r2SCAN predicts that VWMn2 (No. 123) has a mean Bader basin volume (V) of 11.1 Å³, a mean Bader basin volume (W) of 16.9 Å³ and a mean Bader basin volume (Mn) of 12.8 Å³. r2SCAN+rVV10 predicts that Hg2CdS3 (No. 36) has a mean Bader basin volume (Hg) of 25.1 Å³, a mean Bader basin volume (Cd) of 20.5 Å³ and a mean Bader basin volume (S) of 27.2 Å³. r2SCAN predicts that LaCu2Al4Si (P4/nmm) has a mean Bader basin volume (La) of 21.4 Å³, a mean Bader basin volume (Cu) of 25.2 Å³, a mean Bader basin volume (Al) of 10.2 Å³ and a mean Bader basin volume (Si) of 27.2 Å³. r2SCAN+rVV10 gives FrAs2Se4 (P-1) a mean Bader basin volume (Fr) of 38.8 Å³, a mean Bader basin volume (As) of 22.3 Å³ and a mean Bader basin volume (Se) of 31.3 Å³. r2SCAN+rVV10 gives In7GaBi2 (No. 15) a mean Bader basin volume (In) of 26.1 Å³, a mean Bader basin volume (Ga) of 21.2 Å³ and a mean Bader basin volume (Bi) of 34.0 Å³. r2SCAN gives TaNbPd6 (No. 25) a mean Bader basin volume (Ta) of 13.0 Å³, a mean Bader basin volume (Nb) of 12.8 Å³ and a mean Bader basin volume (Pd) of 16.0 Å³. r2SCAN+U predicts that Co2O(CO3)2 (No. 5) has a mean Bader basin volume (Co) of 9.9 Å³, a mean Bader basin volume (C) of 3.3 Å³ and a mean Bader basin volume (O) of 16.3 Å³. r2SCAN+rVV10 gives C12H14B2F8N2 (No. 14) a mean Bader basin volume (C) of 9.6 Å³, a mean Bader basin volume (H) of 5.1 Å³, a mean Bader basin volume (B) of 1.0 Å³, a mean Bader basin volume (N) of 11.2 Å³ and a mean Bader basin volume (F) of 15.4 Å³.